Computed values

- Pd<sub>2</sub>Zn<sub>5</sub> in C2/c: r²SCAN reflectance (450 nm) 49 %, reflectance (550 nm) 66 %, reflectance (633 nm) 76 %, reflectance (650 nm) 77 %
- ScZr<sub>2</sub>Ru<sub>4</sub>Ga in R-3m: r²SCAN resistivity rise at 300 K 0.37 % per K, resistivity at 77 K 2.1 μΩ cm, resistivity of 8nm wire along best of three axes at 300 K 33 μΩ cm, current weighted mean free path at 300 K 13 nm, Drude lifetime at 300 K 20 fs, electronic thermal conductivity by Wiedemann Franz at 300 K 51 W/(m K)
- KAcFeH<sub>6</sub> in P3m1: HSE06 volume 11.4 Å³ per atom
- Sr<sub>2</sub>TiO<sub>4</sub>(001) covered by Ir(100): r2SCAN+rVV10 (remark: this method failed a lab check: work of separation) work of separation 1.44 J/m²
- BeZn<sub>3</sub>S<sub>4</sub> in P-4m2: r2SCAN+D4 formation energy -1.08 eV per atom
- rhombohedral Al<sub>2</sub>O<sub>3</sub>(0001) covered by RuAl<sub>2</sub>(001): r2SCAN+rVV10 work of separation 1.68 J/m², shortest distance across 2.34 Å, interface dipole 1.25 eV
- CeFeH5 in Immm: r²SCAN absorption of a small sphere in water (400 to 700 nm) 13 μm²/μm³, absorption of a small sphere in water (700 to 1350 nm) 7.8 μm²/μm³
- Sr<sub>3</sub>GeO in Imma, positive charge carriers (holes): r2SCAN+SOC (remark: The undoped crystal's own electrons and holes change the coefficient by 10 μV/K or more up to 10¹⁸ per cm³ at 600 K and up to 10¹⁹ at 900 K, and the second set's often at heavier doping and lower temperature too. Those values hang on the gap, and on giving electrons and holes the same relaxation time. r2SCAN usually makes a gap too narrow. HSE06 gives these bands a gap of 0.56 eV) highest power factor over relaxation time (300 K) 5.3 ×10¹⁰ W/(m K² s), highest power factor over relaxation time (600 K) 17 ×10¹⁰ W/(m K² s), highest power factor over relaxation time (900 K) 30 ×10¹⁰ W/(m K² s)
- C<sub>16</sub>H<sub>14</sub>O<sub>6</sub> in Pba2: r2SCAN+rVV10 electron mass (along b) 4.9 m_e, electron mass (along c) 5.3 m_e, electron mass (along a) 22 m_e
- LaAg3Se3 in R-3, electrons: HSE06+SOC highest power factor over relaxation time (300 K) 1.8 ×10¹⁰ W/(m K² s), highest power factor over relaxation time (600 K) 4.8 ×10¹⁰ W/(m K² s), highest power factor over relaxation time (900 K) 8.4 ×10¹⁰ W/(m K² s)
- CsCl-type ZrRu: r2SCAN+SOC (remark: The undoped crystal's own electrons and holes change the coefficient by 10 μV/K or more up to 10²¹ per cm³ at 300 K, up to 10²¹ at 600 K and up to 10²¹ at 900 K, and the second set's often at heavier doping and lower temperature too. Those values hang on the overlap, and on giving electrons and holes the same relaxation time. HSE06 gives these bands no gap) undoped Seebeck coefficient with scattering by density of states (300 K) 4 μV/K, undoped Seebeck coefficient with scattering by density of states (600 K) 10 μV/K, undoped Seebeck coefficient with scattering by density of states (900 K) 17 μV/K
- MnScGaS<sub>4</sub> in Pnma, at T = 300 K: r²SCAN median free path (heat carriers) 49 nm, median speed (heat carriers) 2.8 km/s, median lifetime (heat carriers) 17 ps
- GaBN<sub>2</sub> in P-6m2, external pressure of 4 GPa: r2SCAN+D4 (remark: doubtful) hole mass (harmonic mean over directions) 0.514 m_e
- FeRhPt<sub>2</sub> in P4/mmm: r2SCAN+SOC orbital moments (spins along c, Fe) 0.060 μB
- W<sub>2</sub>FeB<sub>2</sub> in P4/mbm, +1% strain applied along the [001] axis: PBEsol+SOC density of states within about 0.2 eV of the Fermi level 0.510 states/eV per atom, largest spin moment on one atom 1.500 μB, largest orbital moment on one atom, in size 0.104 μB
- Ti<sub>5</sub>Pt<sub>4</sub>Au in P4/mmm: r²SCAN nearest neighbours (Ti–Pt) 2.77 Å, nearest neighbours (Au–Au) 2.83 Å